First-principles data

SrCaAl4O8 in Imm2 | DFT-r2SCAN | electron Fröhlich coupling constant 2.95 | polaron binding energy for electrons 157 meV | effective mass of the electron polaron 0.78 m_0 | dimensionless Fröhlich hole–phonon coupling constant 9.61 | mean polar LO phonon energy 51 meV